DFT results

crystal & space group & functional & result & expt. \\
\hline
GaCuPdMg$_3$Y$_3$ & P$\bar{6}$ & r2SCAN meta-GGA & unscreened plasma energy of free electrons 3.61 eV; least unscreened plasma energy over polarisations 2.74 eV; lowest plasmon 12.26 eV; plasmonic quality −ε1/ε2 at 633 nm 0.16; sunlight absorbed by an opaque piece 37 %; daylight through a 10 nm film 25 % & - \\
SnNiFeTi & F$\bar{4}$3m & r2SCAN meta-GGA & unscreened plasma energy of free electrons 3.25 eV; lowest plasmon 15.54 eV; sunlight absorbed by an opaque piece 49 %; daylight through a 10 nm film 23 %; mean interband ε2 from 800 to 2500 nm 27 & - \\
AlZn$_2$Au$_7$ & P3m1 & r2SCAN meta-GGA & unscreened plasma energy of free electrons 7.54 eV; least unscreened plasma energy over polarisations 6.80 eV; plasmonic quality −ε1/ε2 at 633 nm 3.4; sunlight absorbed by an opaque piece 15 %; daylight through a 10 nm film 40 %; width of hyperbolic range 0.00 eV & - \\
AgCu$_7$ & C2/m & r2SCAN meta-GGA & unscreened plasma energy of free electrons 8.71 eV; plasmonic quality −ε1/ε2 at 633 nm 1.4; sunlight absorbed by an opaque piece 19 %; daylight through a 10 nm film 41 %; width of hyperbolic range 0.00 eV; mean interband ε2 from 800 to 2500 nm 2.2 & - \\
AgNi$_4$La$_2$Ge$_3$ & P$\bar{4}$m2 & r2SCAN meta-GGA & unscreened plasma energy of free electrons 3.94 eV; least unscreened plasma energy over polarisations 2.98 eV; lowest plasmon 14.13 eV; plasmonic quality −ε1/ε2 at 633 nm 0.11; sunlight absorbed by an opaque piece 44 %; daylight through a 10 nm film 30 % & - \\
La2PdPt4As3 & P-4m2 & r2SCAN meta-GGA & unscreened plasma energy of free electrons 3.48 eV; least unscreened plasma energy over polarisations 1.93 eV; lowest plasmon 13.18 eV; sunlight absorbed by an opaque piece 50 %; daylight through a 10 nm film 28 %; width of hyperbolic range 0.00 eV & - \\
Zn$_3$Pt$_4$Zr & Pmma & r2SCAN meta-GGA & unscreened plasma energy of free electrons 4.30 eV; least unscreened plasma energy over polarisations 3.91 eV; lowest plasmon 13.40 eV; plasmonic quality −ε1/ε2 at 633 nm 0.14; sunlight absorbed by an opaque piece 41 %; daylight through a 10 nm film 25 % & - \\
Au$_5$AgPd$_6$ & P2/m & r2SCAN meta-GGA & unscreened plasma energy of free electrons 6.03 eV; least unscreened plasma energy over polarisations 5.72 eV; lowest plasmon 23.76 eV; plasmonic quality −ε1/ε2 at 633 nm 0.45; sunlight absorbed by an opaque piece 35 %; daylight through a 10 nm film 30 % & - \\
Mg2Ir2Si & Immm & r2SCAN meta-GGA & unscreened plasma energy of free electrons 5.71 eV; least unscreened plasma energy over polarisations 4.59 eV; lowest plasmon 19.12 eV; plasmonic quality −ε1/ε2 at 633 nm 0.25; sunlight absorbed by an opaque piece 44 %; daylight through a 10 nm film 42 % & - \\
Co$_3$Ti$_2$Si & P6$_3$/mmc & r2SCAN meta-GGA & unscreened plasma energy of free electrons 3.18 eV; least unscreened plasma energy over polarisations 2.77 eV; lowest plasmon 20.98 eV; sunlight absorbed by an opaque piece 38 %; daylight through a 10 nm film 16 %; width of hyperbolic range 0.00 eV & - \\
Zr$_4$SiC$_2$S & P$\bar{6}$m2 & r2SCAN meta-GGA & unscreened plasma energy of free electrons 3.53 eV; least unscreened plasma energy over polarisations 2.51 eV; lowest plasmon 19.13 eV; plasmonic quality −ε1/ε2 at 633 nm 0.21; sunlight absorbed by an opaque piece 46 %; daylight through a 10 nm film 32 % & - \\
Ga$_3$Zn$_7$ & P$\bar{1}$ & r2SCAN meta-GGA & unscreened plasma energy of free electrons 8.14 eV; least unscreened plasma energy over polarisations 6.46 eV; lowest plasmon 12.99 eV; plasmonic quality −ε1/ε2 at 633 nm 0.57; sunlight absorbed by an opaque piece 20 %; daylight through a 10 nm film 9 % & - \\
OsZrP & Pnma & r2SCAN meta-GGA & unscreened plasma energy of free electrons 3.00 eV; least unscreened plasma energy over polarisations 2.69 eV; lowest plasmon 21.95 eV; sunlight absorbed by an opaque piece 50 %; daylight through a 10 nm film 20 %; width of hyperbolic range 0.00 eV & - \\
hcp palladium & P6$_3$/mmc & r2SCAN meta-GGA & unscreened plasma energy of free electrons 6.58 eV; lowest plasmon 7.86 eV; plasmonic quality −ε1/ε2 at 633 nm 0.67; sunlight absorbed by an opaque piece 28 %; daylight through a 10 nm film 22 %; width of hyperbolic range 0.00 eV & Pd (Fm-3m): plasma energy 6.5 eV (crystalline, Drude fit) \\
HfScLa$_2$P$_4$ & P2/m & r2SCAN meta-GGA & unscreened plasma energy of free electrons 3.83 eV; least unscreened plasma energy over polarisations 3.75 eV; lowest plasmon 0.98 eV; width of clear window above plasmon 0.12 eV; sunlight absorbed by an opaque piece 61 %; daylight through a 10 nm film 37 % & - \\
rhodium monohydride & Fm$\bar{3}$m & r2SCAN meta-GGA & unscreened plasma energy of free electrons 7.19 eV; lowest plasmon 16.87 eV; plasmonic quality −ε1/ε2 at 633 nm 0.65; sunlight absorbed by an opaque piece 30 %; daylight through a 10 nm film 28 %; mean interband ε2 from 800 to 2500 nm 29 & - \\